{"formula": "TiCoCuAl", "sg": "Pmm2", "xc": "PBEsol+DMFT", "electronic heat capacity coefficient γ [mJ/(mol K²)]": 9.532}
{"formula": "tetragonal Ca2NbO4", "sg": "I4/mmm, tetragonal", "case": "at the lattice parameters of Sr2NbO4", "xc": "PBEsol+DMFT", "electronic heat capacity coefficient γ [mJ/(mol K²)]": 15.358}
{"formula": "hexagonal Sc4GeC2As", "sg": "P-6m2, hexagonal", "xc": "r2SCAN meta-GGA", "energy above hull [meV/atom]": 85, "cohesive energy [eV/atom]": 5.63, "states at Fermi level [per eV per atom]": 0.19, "unenhanced Sommerfeld coefficient [mJ/(mol K²)]": 3.52, "density [g/cm³]": 4.42}
{"formula": "cubic Cr3FeNiSiC", "sg": "F-43m, cubic", "case": "double counting: fixed, bands: r2scan, kelvin: 600", "xc": "r2SCAN+DMFT at 600 K with a fixed double counting", "magnetic ions' share of the states at the poorer edge of the gap by DMFT, taken as 0 if there is no gap or a wide band sets it [%]": 0.00, "electronic heat capacity coefficient by DMFT [mJ/(mol K²)]": 42}
{"formula": "tetragonal MnNiGe", "sg": "P4/nmm, tetragonal", "xc": "r2SCAN meta-GGA", "energy above hull [meV/atom]": 43, "cohesive energy [eV/atom]": 4.21, "states at Fermi level [per eV per atom]": 0.28, "unenhanced Sommerfeld coefficient [mJ/(mol K²)]": 1.98, "density [g/cm³]": 7.66}
{"formula": "Hf2NiCu3Ga2", "sg": "P3m1", "xc": "r2SCAN meta-GGA", "energy above hull [meV/atom]": 29, "cohesive energy [eV/atom]": 4.74, "states at Fermi level [per eV per atom]": 0.40, "unenhanced Sommerfeld coefficient [mJ/(mol K²)]": 7.44, "density [g/cm³]": 10.56, "formation energy with spin-orbit coupling [eV/atom]": -0.397}
{"formula": "TiW3", "sg": "Fm-3m", "xc": "PBEsol+DMFT", "electronic heat capacity coefficient γ [mJ/(mol K²)]": 7.956}
{"formula": "(111)-oriented cubic Rh3Ni surface", "sg": "Pm-3m, cubic", "case": "d_slab = 8.6 Å", "xc": "PBEsol+DMFT", "electronic heat capacity coefficient γ [mJ/(mol K²)]": 44.12}
{"formula": "orthorhombic RuCuP", "sg": "Pmn21, orthorhombic", "xc": "r2SCAN meta-GGA", "energy above hull [meV/atom]": 44, "cohesive energy [eV/atom]": 4.90, "states at Fermi level [per eV per atom]": 0.21, "unenhanced Sommerfeld coefficient [mJ/(mol K²)]": 1.44, "density [g/cm³]": 7.75}
{"formula": "monoclinic Li3PtO4", "sg": "P2/c, monoclinic", "xc": "r2SCAN meta-GGA", "energy above hull [meV/atom]": 8, "cohesive energy [eV/atom]": 4.22, "states at Fermi level [per eV per atom]": 0.17, "unenhanced Sommerfeld coefficient [mJ/(mol K²)]": 3.20, "density [g/cm³]": 6.47, "formation energy with spin-orbit coupling [eV/atom]": -1.514}
{"formula": "Ag2SeS", "sg": "Cm", "xc": "r2SCAN meta-GGA", "energy above hull [meV/atom]": 55, "cohesive energy [eV/atom]": 2.86, "states at Fermi level [per eV per atom]": 0.30, "unenhanced Sommerfeld coefficient [mJ/(mol K²)]": 2.88, "density [g/cm³]": 6.55}
{"formula": "tetragonal TaPd2Ni", "sg": "P4/mmm, tetragonal", "case": "under biaxial strain of -3.6% in the (001) plane", "xc": "PBEsol+DMFT", "electronic heat capacity coefficient γ [mJ/(mol K²)]": 23.176}
{"formula": "tetragonal CaRuRhC2", "sg": "I-4m2, tetragonal", "xc": "r2SCAN meta-GGA", "energy above hull [meV/atom]": 276, "cohesive energy [eV/atom]": 5.74, "states at Fermi level [per eV per atom]": 0.34, "unenhanced Sommerfeld coefficient [mJ/(mol K²)]": 4.00, "density [g/cm³]": 6.34}
{"formula": "rhombohedral Ba2Ca(BO3)2", "sg": "R-3m, rhombohedral", "xc": "r2SCAN meta-GGA", "isochoric heat capacity (50 K) [J/(mol K)]": 45, "isochoric heat capacity (100 K) [J/(mol K)]": 101, "isochoric heat capacity (200 K) [J/(mol K)]": 160, "isochoric heat capacity (298 K) [J/(mol K)]": 191, "isochoric heat capacity (600 K) [J/(mol K)]": 240, "isochoric heat capacity (1000 K) [J/(mol K)]": 260}
{"formula": "monoclinic AgSn", "sg": "P21/m, monoclinic", "xc": "r2SCAN meta-GGA", "energy above hull [meV/atom]": 115, "cohesive energy [eV/atom]": 2.95, "states at Fermi level [per eV per atom]": 0.36, "unenhanced Sommerfeld coefficient [mJ/(mol K²)]": 1.70, "density [g/cm³]": 8.56, "formation energy with spin-orbit coupling [eV/atom]": 0.118}
{"formula": "tetragonal Ag2GaGeSe4", "sg": "I-4, tetragonal", "xc": "r2SCAN+rVV10", "energy above hull [meV/atom]": 104, "cohesive energy [eV/atom]": 3.31, "states at Fermi level [per eV per atom]": 0.51, "unenhanced Sommerfeld coefficient [mJ/(mol K²)]": 9.52, "density [g/cm³]": 5.47}